Simulation summary

Calculations on cristobalite-type boron phosphate with GGA-PBEsol yield a volume of the unit cell (Z = 2) of 127.8 Å³ and a volume per atom of 10.65 Å³.